Computed values

At the DFT (r2SCAN) level, tetragonal NbNi$_{9}$Al$_{2}$ in P4/mmm shows an Im ε$_{inter}$ at ħω = 3 eV of 16 and an Im ε$_{inter}$ at ħω = 5 eV of 7.2.